Simulation summary

| compound | space group | functional | result |
|---|---|---|---|
| C1 Ge6 Si6 Zr1 | R3m | MACE-MPA-0 (machine-learned potential) | unit cell volume (hexagonal axes) 853.8 Å³; number of atoms in the cell 42; volume per atom 20.33 Å³ |
| BaCaNi | P21/m | DFT-r2SCAN | unit cell volume 211.9 Å³; number of atoms in the cell 6; volume per atom 35.32 Å³ |
| Al1 Au1 Cu1 Ga1 Te4 | I-4 | DFT-HSE06 | unit cell volume 460.8 Å³; number of atoms in the cell 16 |
| SbB2N3 | Fmm2 | rev-vdW-DF2 | unit cell volume 267.8 Å³; number of formula units Z 4; volume per atom 11.16 Å³ |
| cubic perovskite BaMoO3 | - | DFT-r2SCAN | unit cell volume 65.88 Å³; number of formula units Z 1; volume per atom 13.18 Å³ |
| Li1 Rb1 S2 Zn1 | I-4m2 | DFT-r2SCAN | unit cell volume (10 atoms) 215.8 Å³ |
| Al3 As4 In1 | I4/mmm | DFT-PBEsol | unit cell volume 309.8 Å³; number of formula units Z 2 |
| Ga2 In1 Ti1 | P4/mmm | MS2 | unit cell volume 68.52 Å³; number of atoms in the cell 4 |
| CeOsPN | P4/nmm | DFT-r2SCAN | unit cell volume 127.2 Å³; number of formula units Z 2 |
| zincite (zinc monoxide) | - | RPBE+D3 | unit cell volume (4 atoms) 49.87 Å³ |
| Ge1 Ru2 Si1 | P2_1 | r2SCAN+rVV10 | unit cell volume 109.2 Å³; number of formula units Z 2; volume per atom 13.65 Å³ |
| α-Sr2Cu(BO3)2 | - | DFT-r2SCAN | unit cell volume (22 atoms) 271.5 Å³; volume per atom 12.34 Å³ |
| Bi1 Na1 O6 Pb2 | R3 | DFT-HSE06 | unit cell volume (hexagonal axes) 430.8 Å³; number of formula units Z 3 |
| Ag1 Ba1 Si6 | P4/mmm | PET-OMat-S (machine-learned potential) | unit cell volume 159.0 Å³; number of atoms in the cell 8 |
| ordered Al0.5In0.5P0.25As0.75 | C2/m | DFT-HSE06 | unit cell volume 318.0 Å³; number of atoms in the cell 16; volume per atom 19.87 Å³ |
| GaCrF6 | R-3 | DFT-r2SCAN | unit cell volume (hexagonal axes, 24 atoms) 278.4 Å³; volume per atom 11.60 Å³ |
| Ag1 B1 Se2 | Cc | r2SCAN+rVV10 | unit cell volume (16 atoms) 299.5 Å³ |
| Rh3 Sb1 | Pm-3m | OFR2 | unit cell volume (4 atoms) 59.79 Å³ |
| Ba1 Cu3 S2 Te1 | Ama2 | DFT-r2SCAN | unit cell volume 613.8 Å³; number of formula units Z 4 |
| Hf4SnSe6Te4 | P3m1 | r2SCAN+rVV10 | unit cell volume (Z = 1) 417.4 Å³ |
| PdHf7Zr8O32 | P1 | DFT-r2SCAN | unit cell volume (48 atoms) 541.9 Å³ |
| Ba1 Bi1 | P-62m | r2SCAN+rVV10 | unit cell volume 538.3 Å³; number of formula units Z 6 |
| Ga1 In1 N2 | R3m | SevenNet-0 (machine-learned potential) | unit cell volume (hexagonal axes) 166.6 Å³; number of formula units Z 3; volume per atom 13.88 Å³ |
| titanium(IV) fluoride (TiF4) | C2/c | r2SCAN+rVV10 | unit cell volume 257.2 Å³; number of atoms in the cell 20; volume per atom 12.86 Å³ |
| Nb1 Ta2 W1 | F-43m | PET-OMAD-S (machine-learned potential) | unit cell volume (16 atoms) 272.6 Å³; volume per atom 17.04 Å³ |
| trichromium silicide (Cr3Si) | Pm-3n | DFT-r2SCAN | unit cell volume 89.46 Å³; number of formula units Z 2 |
| La3 N2 | R-3m | DFT-r2SCAN | unit cell volume (hexagonal axes) 347.1 Å³; number of formula units Z 3; volume per atom 23.14 Å³ |
| PtO2 | Pa-3 | PET-OMAD-S (machine-learned potential) | unit cell volume (12 atoms) 118.1 Å³ |
| Cs1 H2 I4 K1 | I422 | DFT-PBEsol | unit cell volume 601.8 Å³; number of formula units Z 2 |
| B1 Ca3 O3 P1 | P6_3/mmc | DFT (LDA) | unit cell volume 252.1 Å³; number of formula units Z 2 |
| Bi2 Ge2 O7 | C2/m | r2SCAN+D3(BJ) | unit cell volume (22 atoms) 318.0 Å³; volume per atom 14.46 Å³ |
| Cd1 O2 Sr1 | P4/mmm | r2SCAN+rVV10 | unit cell volume (Z = 1) 62.53 Å³; volume per atom 15.63 Å³ |